| Formula | Symmetry | Theory | Result |
|---|---|---|---|
| VSbO2 | C2/m | r2SCAN+U | bare intraband plasma frequency ħω_p 6.33 eV; smallest eigenvalue of the unscreened plasma frequency tensor 1.36 eV; lowest bulk plasmon energy 10.80 eV; plasmonic FOM (−Re ε/Im ε) at 633 nm 1.9; total solar absorptance of an opaque surface 36 % |
| LaIrAs2 | Cmcm, no. 63 | r²SCAN | bare intraband plasma frequency ħω_p 4.16 eV; smallest eigenvalue of the unscreened plasma frequency tensor 2.51 eV; lowest bulk plasmon energy 15.37 eV; total solar absorptance of an opaque surface 48 %; visible light transmittance of a 10 nm film 29 %; width of the hyperbolic region 0.00 eV |
| Cr2TeSe2 | Immm, no. 71 | r²SCAN | bare intraband plasma frequency ħω_p 1.42 eV; smallest eigenvalue of the unscreened plasma frequency tensor 1.07 eV; lowest bulk plasmon energy 18.42 eV; total solar absorptance of an opaque surface 59 %; visible light transmittance of a 10 nm film 39 %; width of the hyperbolic region 0.00 eV |
| Ti2Au6Zn | C2/m, no. 12 | r²SCAN | bare intraband plasma frequency ħω_p 3.15 eV; smallest eigenvalue of the unscreened plasma frequency tensor 2.76 eV; lowest bulk plasmon energy 11.27 eV; total solar absorptance of an opaque surface 46 %; visible light transmittance of a 10 nm film 22 %; width of the hyperbolic region 0.00 eV |
| SrAgGa4 | Cmcm, no. 63 | r²SCAN | bare intraband plasma frequency ħω_p 4.55 eV; smallest eigenvalue of the unscreened plasma frequency tensor 4.00 eV; lowest bulk plasmon energy 12.77 eV; plasmonic FOM (−Re ε/Im ε) at 633 nm 0.72; total solar absorptance of an opaque surface 26 %; visible light transmittance of a 10 nm film 17 % |
| Sc2Ni3P4 | P-4m2 | r²SCAN | bare intraband plasma frequency ħω_p 3.53 eV; smallest eigenvalue of the unscreened plasma frequency tensor 3.19 eV; lowest bulk plasmon energy 19.88 eV; total solar absorptance of an opaque surface 48 %; visible light transmittance of a 10 nm film 27 %; width of the hyperbolic region 0.00 eV |
| Zr2Pt9Al | P4/mmm, no. 123 | r²SCAN | bare intraband plasma frequency ħω_p 2.82 eV; smallest eigenvalue of the unscreened plasma frequency tensor 2.54 eV; lowest bulk plasmon energy 23.91 eV; total solar absorptance of an opaque surface 43 %; visible light transmittance of a 10 nm film 12 %; width of the hyperbolic region 0.00 eV |
| Ag2Au6Sn | C2/m, no. 12 | r²SCAN | bare intraband plasma frequency ħω_p 6.40 eV; smallest eigenvalue of the unscreened plasma frequency tensor 5.82 eV; plasmonic FOM (−Re ε/Im ε) at 633 nm 1.4; total solar absorptance of an opaque surface 24 %; visible light transmittance of a 10 nm film 33 %; width of the hyperbolic region 0.00 eV |
| Ni2TaGa | P63/mmc, no. 194 | r²SCAN | bare intraband plasma frequency ħω_p 2.93 eV; smallest eigenvalue of the unscreened plasma frequency tensor 2.21 eV; lowest bulk plasmon energy 16.28 eV; total solar absorptance of an opaque surface 49 %; visible light transmittance of a 10 nm film 16 %; width of the hyperbolic region 0.00 eV |
| MgZrCuAu | F-43m, no. 216 | r²SCAN | bare intraband plasma frequency ħω_p 4.15 eV; lowest bulk plasmon energy 13.36 eV; plasmonic FOM (−Re ε/Im ε) at 633 nm 0.01; total solar absorptance of an opaque surface 45 %; visible light transmittance of a 10 nm film 33 %; average interband contribution to Im(ε) in the 800–2500 nm range 36 |
| RhPdCu3 | Cm, no. 8 | r²SCAN | bare intraband plasma frequency ħω_p 4.18 eV; smallest eigenvalue of the unscreened plasma frequency tensor 3.27 eV; plasmonic FOM (−Re ε/Im ε) at 633 nm 0.68; total solar absorptance of an opaque surface 29 %; visible light transmittance of a 10 nm film 22 %; width of the hyperbolic region 0.00 eV |
| La2Rh4In3 | Cmce, no. 64 | r²SCAN | bare intraband plasma frequency ħω_p 2.25 eV; smallest eigenvalue of the unscreened plasma frequency tensor 2.15 eV; lowest bulk plasmon energy 12.54 eV; total solar absorptance of an opaque surface 43 %; visible light transmittance of a 10 nm film 25 %; width of the hyperbolic region 0.00 eV |